DFT results

HSE06 predicts that chalcopyrite CdSiP2 has an average volume per atom of 21.2 Å3/atom.

r²SCAN with HSE06 band edges gives a fluorine-on-oxygen substitution (FO) in HfBaSi3O9 (P-6c2, hexagonal) (position 12l, fractional coordinates 0.09, 0.41, 0.12, optimal growth conditions for incorporating the defect) a formation energy at the VBM for charge state +1 of -3.05 eV and a formation energy at the VBM for charge state -1 of 7.32 eV.

r²SCAN + spin-orbit coupling predicts that HgNaCsS2 (Cmme, orthorhombic) has a SOC-corrected r2SCAN band gap of 2.86 eV.

r²SCAN+rVV10 gives I-42d CuBS2(101) on Pca21 HfO2(100) a work of separation of 0.83 J/m², a shortest distance across the interface of 1.90 Å and an interfacial dipole of -0.02 eV.

WC predicts that NiPdCoFe (P2/m, monoclinic) has an average volume per atom of 11.9 Å3/atom.

r²SCAN+U predicts that Mn3TeO6 (R-3) (at 600 K) has a percentage ratio of third-order to harmonic forces under classical thermal sampling of 21, a 100 × τ_4ph⁻¹/τ_total⁻¹ for heat-carrying modes of 15 and a tunnelling contribution as a percentage of thermal conductivity of 31.

r²SCAN+rVV10 gives PtCuAgS2 (P2_1/m, monoclinic) a ΔE_f of -0.21 eV per atom.

r²SCAN+rVV10 predicts that Bi4HfScCa2 (P2/m, monoclinic) has an absorption cross section per unit volume of a small sphere in water from 400 to 700 nm of 15 μm²/μm³ and an absorption cross section per unit volume of a small sphere in water from 700 to 1350 nm of 6.3 μm²/μm³.

PBEsol gives Mg2Ba2As2O (I4/mmm, tetragonal) (remark: doubtful: the gap is so narrow that the bands may be inverted) an orientationally averaged effective hole mass (harmonic average) of 0.366 m0.

r²SCAN + spin-orbit coupling predicts that electrons in GaInN2 (I-42d, tetragonal) (remark: The undoped crystal's own electrons and holes change the coefficient by 10 μV/K or more up to 10¹⁸ per cm³ at 900 K, and the second set's often at heavier doping and lower temperature too. Those values hang on the gap, and on giving electrons and holes the same relaxation time. r2SCAN usually makes a gap too narrow. HSE06 gives these bands a gap of 1.50 eV) has a Seebeck coefficient at 600 K and a carrier concentration of 1e+18 cm⁻³ of -284 μV/K and a Seebeck coefficient at 600 K and a carrier concentration of 1e+19 cm⁻³ of -120 μV/K.

r2SCAN predicts that the interface between AuMo and a-Al2O3 (remark: a learned potential made the glass) has a work function of the metal surface exposed by separating the interface of 4.574 eV and an unrelaxed W_ad of 0.703 J/m².

PBEsol gives AlZr2N (R-3m, rhombohedral) (fixed Ti2AlN cell) a ⟨d_NN⟩ of 2.286 Å and an average nearest-neighbor distance at the 3-coordinate Zr site of 2.135 Å.

r²SCAN+rVV10 predicts that HgAs2 (P-3m1, trigonal) has an average phonon wavenumber of 116 1/cm, a T_D derived from the average phonon frequency of 222 K, a maximum phonon gap of 91 1/cm, a zero-point vibrational energy of 21.5 meV/atom and a specific isochoric heat capacity c_v at T = 298 K of 0.205 kJ/(kg K).

PBE0 gives the magnesium–hydrogen complex (Mg_Al–H_i) in 2H-AlN a binding energy E_b for Mg_Al^0 + H_i^+1 -> (Mg_Al-H_i)^+1 (energy cost of separating the pair) of 0.58 eV, a binding energy E_b for Mg_Al^-1 + H_i^+1 -> (Mg_Al-H_i)^0 (energy cost of separating the pair) of 1.14 eV and a binding energy E_b for Mg_Al^-1 + H_i^-1 -> (Mg_Al-H_i)^-2 (energy cost of separating the pair) of -0.41 eV.

PBEsol gives CoRu3Ta4 (I4/mmm, tetragonal) a magnetic moment of 0.14 μB per atom.

optB86b-vdW gives B2NP (P-4m2, tetragonal) (8 GPa) (remark: without LO-TO splitting) an ω_max(Γ) of 931 1/cm.